ZrNb5Mo6 (Immm) was studied in r²SCAN, where its Im ε_inter at ħω = 3 eV equals 20 and its Im ε_inter at ħω = 5 eV equals 19.

Within r²SCAN, CuCoIrS4 (Imma) is found to have an Im ε_inter at ħω = 3 eV of 9.0 and an Im ε_inter at ħω = 5 eV of 5.3.

Zr2Be2Cd (Cmmm) was studied in r²SCAN, where its Im ε_inter at ħω = 0.5 eV equals 53, its Im ε_inter at ħω = 0.75 eV equals 32, its Im ε_inter at ħω = 1 eV equals 27, its Im ε_inter at ħω = 1.25 eV equals 25, its Im ε_inter at ħω = 1.5 eV equals 24 and its Im ε_inter at ħω = 2 eV equals 18.

Within r²SCAN, RuRhAlSi (F-43m) is found to have an Im ε_inter at ħω = 3 eV of 15 and an Im ε_inter at ħω = 5 eV of 7.4.

Ag3Ga2Sn (Cmcm) was studied in r²SCAN, where its Im ε_inter at ħω = 0.5 eV equals 82, its Im ε_inter at ħω = 0.75 eV equals 48, its Im ε_inter at ħω = 1 eV equals 47, its Im ε_inter at ħω = 1.25 eV equals 46, its Im ε_inter at ħω = 1.5 eV equals 31 and its Im ε_inter at ħω = 2 eV equals 19.

Dy4RhIn (F-43m) was studied in r²SCAN, where its Im ε_inter at ħω = 0.5 eV equals 80, its Im ε_inter at ħω = 0.75 eV equals 49, its Im ε_inter at ħω = 1 eV equals 40, its Im ε_inter at ħω = 1.25 eV equals 34, its Im ε_inter at ħω = 1.5 eV equals 22 and its Im ε_inter at ħω = 2 eV equals 15.

Co3NiSi8 (Pm-3m) was studied in r²SCAN, where its Im ε_inter at ħω = 3 eV equals 13 and its Im ε_inter at ħω = 5 eV equals 10.

Within r²SCAN, Sr2Pt4AlGe3 (P-4m2) is found to have an Im ε_inter at ħω = 0.5 eV of 85, an Im ε_inter at ħω = 0.75 eV of 56, an Im ε_inter at ħω = 1 eV of 32, an Im ε_inter at ħω = 1.25 eV of 21, an Im ε_inter at ħω = 1.5 eV of 17 and an Im ε_inter at ħω = 2 eV of 11.

Hf2Be2Tl (Cmmm) was studied in r²SCAN, where its Im ε_inter at ħω = 3 eV equals 17 and its Im ε_inter at ħω = 5 eV equals 7.7.

Within r²SCAN, Ti3Pd12Al (P4/mmm) is found to have an Im ε_inter at ħω = 0.5 eV of 25, an Im ε_inter at ħω = 0.75 eV of 20, an Im ε_inter at ħω = 1 eV of 31, an Im ε_inter at ħω = 1.25 eV of 39, an Im ε_inter at ħω = 1.5 eV of 54 and an Im ε_inter at ħω = 2 eV of 47.

Within r²SCAN, Zn5Ga4Al2 (C2/m) is found to have an Im ε_inter at ħω = 0.5 eV of 158, an Im ε_inter at ħω = 0.75 eV of 136, an Im ε_inter at ħω = 1 eV of 98, an Im ε_inter at ħω = 1.25 eV of 79, an Im ε_inter at ħω = 1.5 eV of 56 and an Im ε_inter at ħω = 2 eV of 30.

NiCuBi2 (P-3m1) was studied in r²SCAN, where its Im ε_inter at ħω = 0.5 eV equals 49, its Im ε_inter at ħω = 0.75 eV equals 62, its Im ε_inter at ħω = 1 eV equals 68, its Im ε_inter at ħω = 1.25 eV equals 46, its Im ε_inter at ħω = 1.5 eV equals 33 and its Im ε_inter at ħω = 2 eV equals 21.

Within r²SCAN, C14 Laves phase Li2Ca (P63/mmc) is found to have an Im ε_inter at ħω = 0.5 eV of 33, an Im ε_inter at ħω = 0.75 eV of 9.9, an Im ε_inter at ħω = 1 eV of 4.8, an Im ε_inter at ħω = 1.25 eV of 3.1, an Im ε_inter at ħω = 1.5 eV of 2.2 and an Im ε_inter at ħω = 2 eV of 1.2.

Within r²SCAN, Tm3Ni6Si2 (Im-3m) is found to have an Im ε_inter at ħω = 0.5 eV of 88, an Im ε_inter at ħω = 0.75 eV of 63, an Im ε_inter at ħω = 1 eV of 29, an Im ε_inter at ħω = 1.25 eV of 21, an Im ε_inter at ħω = 1.5 eV of 32 and an Im ε_inter at ħω = 2 eV of 28.

Within r²SCAN, FeCoIr3 (R3m) is found to have an Im ε_inter at ħω = 0.5 eV of 145, an Im ε_inter at ħω = 0.75 eV of 95, an Im ε_inter at ħω = 1 eV of 73, an Im ε_inter at ħω = 1.25 eV of 58, an Im ε_inter at ħω = 1.5 eV of 48 and an Im ε_inter at ħω = 2 eV of 28.

Within r²SCAN, HfPtAu (I4mm) is found to have an Im ε_inter at ħω = 0.5 eV of 0.15, an Im ε_inter at ħω = 0.75 eV of 2.0, an Im ε_inter at ħω = 1 eV of 4.1, an Im ε_inter at ħω = 1.25 eV of 6.6, an Im ε_inter at ħω = 1.5 eV of 13 and an Im ε_inter at ħω = 2 eV of 7.9.

MgNi2Ga (P4/mmm) was studied in r²SCAN, where its Im ε_inter at ħω = 3 eV equals 9.6 and its Im ε_inter at ħω = 5 eV equals 7.8.

Within r²SCAN, HfPdAg (C2/m) is found to have an Im ε_inter at ħω = 0.5 eV of 13, an Im ε_inter at ħω = 0.75 eV of 9.9, an Im ε_inter at ħω = 1 eV of 16, an Im ε_inter at ħω = 1.25 eV of 17, an Im ε_inter at ħω = 1.5 eV of 10 and an Im ε_inter at ħω = 2 eV of 13.